{"compound": "La6Rh2In", "space_group": "C2/m", "method": "r²SCAN", "electric field gradient Vzz at Rh [×10²¹ V/m²]": 16.6, "electric field gradient asymmetry η at the rhodium nucleus": 0.33, "electric field gradient Vzz at In [×10²¹ V/m²]": -2.08, "electric field gradient asymmetry η at the indium nucleus": 0.57, "In quadrupolar coupling constant CQ (absolute value) [MHz]": 38.9, "highest nuclear quadrupole resonance frequency of indium [MHz]": 6.31}
{"compound": "PdSeO3", "space_group": "C2/m", "system": "interstitial Li", "method": "HSE", "remark": "further charges may be stable", "(+/0) donor level above the valence band [eV]": 1.85, "(+/0) donor level below the conduction band [eV]": 0.34}
{"compound": "Li3Mn2TiSe6", "space_group": "C2/m", "method": "HSE", "calculated E_gap [eV]": 0.0}
{"compound": "CdZnSe2", "space_group": "I-42d", "system": "Ni on Zn's site", "method": "r2SCAN+rVV10 with HSE06 band edges", "ZPL (e⁻ capture at q = +1) [eV]": 1.61, "Franck–Condon shift for electron capture at charge +1 [eV]": 0.23, "average phonon energy for electron capture in charge state +1 [meV]": 20, "lower bound on the electron–phonon coupling strength (Huang–Rhys S) for electron capture at defect charge +1": 11.4, "classical barrier for nonradiative electron capture in the +1 charge state [eV]": 2.08, "PL band maximum ħω_max for radiative capture of a CBM electron in charge state +1 [eV]": 1.38}
{"compound": "Y3C2", "space_group": "C2/m", "method": "r²SCAN", "calculated E_gap [eV]": 0.0}
{"compound": "C14 WFe2", "method": "r2SCAN with spin–orbit coupling", "tungsten orbital moment m_orb for S ∥ a [Bohr magnetons]": -0.050}
{"compound": "TlGdBeF6", "space_group": "P2_1/m", "method": "r²SCAN", "TCW [K]": 0.23}
{"compound": "MnIr5Al4", "space_group": "P4/mmm", "system": "(110) facet, MnIr5Al4-terminated, with MnIr5Al4 beneath", "method": "r²SCAN", "surface relaxation Δz of the outer Mn atoms (relative to the slab center, outward positive) [angstrom]": 0.15, "surface relaxation Δz of the outer Al atoms (relative to the slab center, outward positive) [angstrom]": 0.09, "surface relaxation Δz of the outer Ir atoms (relative to the slab center, outward positive) [angstrom]": -0.12}
{"compound": "Fm-3m CeO2(111) with a Pm-3m LaSn3(111) overlayer", "method": "r2SCAN+rVV10", "minimum interfacial distance [angstrom]": 2.16, "interface dipole Δ [eV]": -0.69}
{"compound": "ordered Sn0.5Ge0.5", "space_group": "Imm2", "system": "sheared by +3.38% between the [010] and [100] axes", "method": "r²SCAN", "frequency of the lowest Γ-point optical mode (negative values denote imaginary frequencies) [1/cm]": 37.43}
{"compound": "Y5Al2Te", "space_group": "I4/mcm", "method": "r²SCAN", "remark": "metallic, and in good metals electrons carry most of the heat", "B/G ratio": 2.11, "longitudinal elastic wave velocity (vl) [km s⁻¹]": 4.34, "transverse speed of sound [km s⁻¹]": 2.34, "mean sound velocity vm [km s⁻¹]": 2.61, "Debye temp. [K]": 258, "glass limit of κ_lat [W/m-K]": 0.55}
{"compound": "HgBeTe2", "space_group": "I-42d", "system": "Te_{i} defect", "method": "HSE", "(2+/+) double donor level above the valence band [eV]": 0.27, "(2+/+) double donor level below the conduction band [eV]": 1.64, "(+/0) donor level above the valence band [eV]": 0.51, "(+/0) donor level below the conduction band [eV]": 1.40, "(0/2-) transition level above the valence band [eV]": 1.80, "(0/2-) transition level below the conduction band [eV]": 0.10}